[Boltzmann equation in PET-MAD, on a structure that the potential relaxed and DFT didn't] AuAg3Te2 (I4132, no. 214), temperature: 300: phonon ⟨Γ/ω⟩ at 300 K (MLIP, BTE) = 34.00 %
[TASK] InLiF4 (Cmmm, no. 65): computed minimum direct band gap = 7.091 eV
[DFT-r2SCAN] Ba2MgTaO6 (Fm-3m): imaginary dielectric function ε_2 (interband only) at 0.5 eV = 6.2, imaginary dielectric function ε_2 (interband only) at 0.75 eV = 3.2, imaginary dielectric function ε_2 (interband only) at 1 eV = 0.99, imaginary dielectric function ε_2 (interband only) at 1.25 eV = 0.45, imaginary dielectric function ε_2 (interband only) at 1.5 eV = 0.34, imaginary dielectric function ε_2 (interband only) at 2 eV = 0.11
[r²SCAN+rVV10] melt-quenched amorphous Al0.74Sr0.26Ox (remark: a learned potential made the glass): specific heat capacity in the harmonic approximation at 500 K = 0.780 J/(g K), specific heat capacity in the harmonic approximation at 600 K = 0.815 J/(g K)
[DFT-r2SCAN] VCr3AlS8(12-32) slab (R3m, no. 160), top layer CrS2 (out of CrVS4), then CrS2 (out of Cr2S3) and Al, from the bulk band edges: surface electron affinity = 5.38 eV
[r²SCAN+rVV10] GaTe (C2/m, no. 12): ∂E_g/∂p = -256 meV/GPa, computed dE_g/d ln V = 3.64 eV, computed change in the smallest direct energy gap per unit volumetric strain = 1.16 eV, bulk modulus = 14.2 GPa
[r²SCAN+U] VAsO5(100) slab (P212121, no. 19), on: cation: H2O adsorption energy (ΔE_ads) at a cationic metal or metalloid center = -0.04 eV, NH3 adsorption energy (ΔE_ads) at a cationic metal or metalloid center = -0.93 eV, ΔΔE_ads(H2O − NH3) at a metal/metalloid ion site = 0.89 eV
[PBEsol+DMFT] ZnCuCoTi (F-43m, no. 216): highest long-lived on-site d-electron moment in the paramagnetic (PM) phase = 0.503 Bohr magnetons, largest instantaneous d-shell magnetic moment = 1.660 Bohr magnetons, mass enhancement m*/m = 1.615
[r²SCAN+rVV10] AlHg3CuO5 (P-1, no. 2): formation energy per atom = -1.18 eV/atom
[optB88-vdW] Cu2Ti (P6/mmm, no. 191), fixed TiAg2 cell: DOS near E_F (about ±0.2 eV) = 1.031 states/eV per atom, mean magnitude of the group velocity on the Fermi surface = 3.123 10⁵ m/s
[r²SCAN+rVV10] melt-quenched amorphous indium tin oxide (In0.71Sn0.29O1.645) (remark: a learned potential made the glass): volumetric mass density = 6.83 g/cc
[DFT-r2SCAN] IrRh5V6 (C2/m, no. 12): unscreened plasma frequency = 2.86 eV, Fermi velocity v_F (rms) = 2.97 ×10⁵ m/s, product of electrical resistivity ρ and carrier mean free path λ = 19.7 ×10⁻¹⁶ Ω m², ω_p,min = 2.23 eV, maximum Drude plasma frequency = 3.57 eV, resistivity–mean free path product along the best axis = 12.1 ×10⁻¹⁶ Ω m²
[DFT-HSE06] Np3Ba4S10 (I4/mmm, no. 139): computed smallest valence-to-conduction band separation at the same k-point = 2.41 eV
[DFT-r2SCAN] Tm2Ni3Si5 (Ibam): incompressibility = 149 GPa
[r²SCAN+rVV10] cubic PbSe(110) covered by orthorhombic La2TiO5(001): work of separation = 0.63 J/m^2, shortest interatomic distance across the interface = 2.30 Å, interfacial dipole shift = -1.05 eV
[r²SCAN with HSE06 band edges] HfZrO4 (P21), As on O's site, site 2a at 0.43 0.14 0.37, in the growth that favours it most (remark: further charges may be stable): formation energy at the VBM for charge state +3 = -3.04 eV, formation energy at the VBM for charge state +2 = -0.48 eV, formation energy at the VBM for charge state +1 = 1.97 eV, formation energy at the VBM for charge state 0 = 5.09 eV, formation energy at the VBM for charge state -1 = 8.37 eV